Calculated properties

Task: estimate the r2SCAN+SOC result for hexagonal LaMn$_2$Al$_3$ (P6/mmm, no. 191).
Answer: spin part of the magnetisation 0.74 T

Task: estimate the r2SCAN+SOC result for Mo2NiPt8 (C2/m).
Answer: spin part of the magnetisation 0.07 T